r2SCAN predicts that V-phase Ti4Ni4Si7 has a volume of the conventional unit cell of 767.4 Å³ and a number of atoms in the cell of 60.
r2SCAN gives NaCaBN2 in I-4m2 a cell volume (Z = 2) of 177.3 Å³ and a volume per atom of 17.73 Å³.